DFT results

r2SCAN predicts that monoclinic RbNaCd$_3$O$_4$ (space group Cm) has a total magnetic moment of 0.00 μB per formula unit. r²SCAN+rVV10 gives ilmenite-type ZnGeO3 (space group R-3) a net magnetic moment of 0.00 μB per formula unit. PBEsol+U gives tetragonal UPO (space group P4/nmm) (remark: another spin order may be lower) a net moment of 2.20 μB/formula unit. r2SCAN predicts that Sc2Tc3Al (space group P63/mmc) has a magnetic moment per formula unit of 0.00 μB. HISS predicts that Pt2Pd2Ni5 (space group C2/m) (remark: doubtful: the cells may be in different spin or electronic states, so their differences needn't come from the stated change) has a total magnetic moment of 5.47 μB per formula unit. HSEsol gives monoclinic PdSe$_2$Br$_6$ (space group C2/m) a magnetic moment of 0.00 μB per formula unit. r2SCAN predicts that Mg₄PuN₅ (space group I4/m) has a net moment per formula unit of 0.00 μB. r²SCAN+rVV10 gives trigonal La$_2$Zn$_3$P$_4$ (space group P$\bar{3}$m1) a magnetic moment of 0.00 μB/formula unit. r²SCAN+rVV10 predicts that cubic Cs$_2$TlLuF$_6$ (space group Fm$\bar{3}$m) has a total magnetic moment of 0.00 μB per formula unit. PBEsol+U+SOC gives rhombohedral RbPrO$_2$ (space group R$\bar{3}$m) (remark: other calculations of this phase find no net moment) a magnetic moment per formula unit of 1.94 μB. r²SCAN+rVV10 predicts that monoclinic MgCdZn$_2$Te$_4$ (space group Pm) has a total spin moment of 0.00 μB/formula unit. r2SCAN predicts that orthorhombic Sr$_3$Tl$_5$ (space group Cmcm) has a magnetic moment per formula unit of 0.00 μB. r2SCAN gives monoclinic LiBe$_2$BO$_4$ (space group Pc) a net magnetic moment of 0.00 μB per formula unit. r2SCAN predicts that K2LiTiP2 (space group Ibam) has a total magnetic moment of 0.00 μB per formula unit. r2SCAN gives Cd4Be3Si3O12Te (space group P-43n) a magnetic moment of 0.00 μB per formula unit. r2SCAN predicts that orthorhombic Zn$_3$InN$_3$ (space group Cmc2$_1$) has a net magnetic moment of 0.00 μB/formula unit.